Simulation summary

When PbO (P4/nmm) is calculated with r²SCAN+rVV10 (remark: of the electrons alone, at long wavelengths), the refractive index is 2.47 and the birefringence magnitude is 0.109. Experiment gives it a refractive index of 2.61 (litharge, average index) and a size of the birefringence of 0.13 (litharge, at 671 nm, ordinary minus extraordinary index, Li light).
When Mg3(BO3)(OH)2F (P21/m) is calculated with r²SCAN, of the electrons alone, at long wavelengths, the refractive index is 1.580 and the birefringence magnitude is 0.036.
When rock-salt quicklime (Fm-3m) is calculated with revPBE+D3 (remark: of the electrons alone, at long wavelengths), the refractive index is 1.94 and the birefringence magnitude is 0.000. Experimentally, it has a refractive index of 1.837 (single crystal, at 589 nm, 298 K).
We ran HSEsol on α-germanium monoselenide (Pnma) (remark: of the electrons alone, at long wavelengths) and found that its refractive index is 3.76 and its birefringence magnitude is 0.184. In the lab, GeSe (Pnma) shows a refractive index of 4.25 (at 589 nm).
When VTiGdSrO<sub>6</sub> (P2<sub>1</sub>) is calculated with HSE06, on the structure from r²SCAN+U, of the electrons alone, at long wavelengths, the refractive index is 2.246 and the birefringence magnitude is 0.019.